With r²SCAN with HSE06 band edges, we obtain for Be incorporated on the B sublattice in rhombohedral BaSb2B2O7 in R32, No. 155 (remark: further charges may be stable) a number of unpaired electrons per defect of charge 0 of 1 and a number of unpaired electrons per defect of charge -1 of 0.00. Calculations on trigonal Zr2Cu4GaAl in P-3m1, No. 164 with DFT-r2SCAN yield a volume of 15.2 Å3/atom.